Computed values

Formula & Space group & Functional & Remark & Net moment per formula unit [μB] \\
\hline
tetragonal ZnMnHg₄Mg₂Te₈ & I-42m, tetragonal & HISS & another spin order may be lower & 5.00 \\
Ti3CuC2 & P63/mmc & r2SCAN meta-GGA & the magnetic order is undecided & 0.60 \\
tetragonal Sn₂CoFeLa₂N₂ & P-4m2, tetragonal & HSE06 hybrid DFT & another spin order may be lower & 3.92 \\
orthorhombic ScYS₃ & Pnma, orthorhombic & HSE06 hybrid DFT & - & 0.00 \\
trigonal PbCs₂B₆O₁₂ & P-3, trigonal & r²SCAN+rVV10 & - & 0.00 \\
orthorhombic GaPd₄Co & Pnma, orthorhombic & DFT (PBE) & - & 0.00 \\
KPa2S5 & Immm & r²SCAN+rVV10 & - & 1.00 \\
orthorhombic FeZnKF₆ & Imma, orthorhombic & r2SCAN meta-GGA & - & 0.00 \\
wurtzite-kesterite copper zinc tin sulfide & - & r²SCAN+rVV10 & - & 0.00 \\
trigonal Cu₂V₆NaO₁₂ & P-3, trigonal & PBE+U & another spin order may be lower & 9.01 \\
MoSi2-type AlAu₂ & I4/mmm, tetragonal & r2SCAN meta-GGA & - & 0.00 \\
orthorhombic AgTlSe & Cmce, orthorhombic & r²SCAN+rVV10 & - & 0.00 \\